Simulation summary

IrLa2O6Zn (space group P21/c, monoclinic)
functional: PBEsol
volume of the unit cell: 248.8 Å³
number of atoms in the cell: 20

GeKSe3 (space group Cc, monoclinic)
functional: r2SCAN
volume of the unit cell (40 atoms): 1247 Å³

Sb4VW (space group Cm, monoclinic)
functional: r2SCAN+SOC
volume of the unit cell: 254.8 Å³
number of formula units Z: 2

AgGa7 (space group Fm-3m, cubic)
functional: PET-OMat-S (machine-learned potential)
volume of the unit cell: 602.1 Å³
number of atoms in the cell: 32
volume per atom: 18.82 Å³

Pb2SeTe (space group P-4m2, tetragonal)
functional: PBE
volume of the unit cell: 179.1 Å³
number of atoms in the cell: 4

Ba2InSe5Y (space group Cmc21, orthorhombic)
functional: PBEsol
volume of the unit cell (36 atoms): 1039 Å³

AuPd2Zn (space group P4/mmm, tetragonal)
functional: PET-OMat-S (machine-learned potential)
volume of the unit cell: 62.10 Å³
number of formula units Z: 1

AlAu3Ge4Sr2 (space group P-4m2, tetragonal)
functional: vdW-DF3-opt1
volume of the unit cell (Z = 1): 210.1 Å³
volume per atom: 21.01 Å³

F9LiMn2Pb (space group C2/c, monoclinic)
functional: PBE+U
volume of the unit cell: 725.4 Å³
number of formula units Z: 4

Ca3MoO6 (space group R-3, rhombohedral)
functional: r2SCAN
volume of the unit cell (hexagonal axes, 60 atoms): 827.4 Å³
volume per atom: 13.79 Å³

Hf2MnSi2 (space group P4/mbm, tetragonal)
functional: r2SCAN
volume of the unit cell (Z = 2): 163.4 Å³

CuAlNBr (space group R3m)
functional: PBE
volume of the unit cell (hexagonal axes): 219.0 Å³
number of atoms in the cell: 12

YZrIn (space group I4mm)
functional: HISS
volume of the unit cell: 153.5 Å³
number of atoms in the cell: 6

As2Mg2Sr (space group P-3m1, trigonal)
functional: r2SCAN+rVV10
volume of the unit cell: 123.9 Å³
number of formula units Z: 1
volume per atom: 24.78 Å³

CoNiRu2Y8 (space group P422, tetragonal)
functional: BLYP
volume of the unit cell: 300.3 Å³
number of atoms in the cell: 12
volume per atom: 25.02 Å³

PtSeTe (space group P3m1, trigonal)
functional: PBEsol
volume of the unit cell (Z = 1): 65.37 Å³